Simulation summary

formula  space group  functional  result  experiment
monoclinic Ba4AuI2Cl  No. 10  HSE06  theoretical band gap 0.00 eV  -
C3H5NO  P21/c  r2SCAN+rVV10  distance to the next valence band 0.00 eV  -
Sr(OH)2  Pnma  PBEsol  energy of formation -1.91 eV/atom  formation enthalpy -228.7 kcal/mol (298 K)
tetragonal MgCr5S8  No. 119  r2SCAN  magnetisation 0.72 T  -
SrCaSe4  P2/c  SevenNet-0 (machine-learned potential)  shear modulus (Hill average) 7.78 GPa; Young's modulus (Hill average) 21.66 GPa; Poisson's ratio (Hill average) 0.392; longitudinal speed of sound in a polycrystal 3.223 km/s; transverse speed of sound in a polycrystal 1.357 km/s; elastic Debye temperature 148.6 K  -
orpiment (arsenic trisulfide)  -  r2SCAN+rVV10  mean Bader basin volume (As) 19.4 Å³; mean Bader basin volume (S) 26.4 Å³  -
monoclinic K3Na2LiTeO6  No. 9  r2SCAN  elastic constant (C44) 18.4 GPa; elastic constant (C55) 53.4 GPa; elastic constant (C66) 26.9 GPa; elastic constant (C15) 6.2 GPa; elastic constant (C25) -0.1 GPa; elastic constant (C35) 1.6 GPa  -
monoclinic Ra3La(CN2)2F5  No. 8  HSE06  net moment 0.00 μB/atom  -
orthorhombic Sc3RuIn  No. 69  r2SCAN  quadrupole coupling size (In) 38.3 MHz; highest NQR line (In) 6.09 MHz  -
Ga3AlBr6  Cmc21  r2SCAN+rVV10  field gradient Vzz (Al) -0.66 ×10²¹ V/m²; field gradient's asymmetry (Al) 0.68; quadrupole coupling size (Al) 2.35 MHz; highest NQR line (Al) 0.655 MHz  -
orthorhombic lanthanum rhodate (001) on tetragonal InGaP2(100) [zincblende (110)]  -  r2SCAN+rVV10 with HSE06 band edges  valence offset (film less substrate) -0.491 eV; conduction offset (film less substrate) -0.125 eV  -
orthorhombic barium trisulfide  No. 41  r2SCAN+rVV10  bulk modulus 32 GPa  -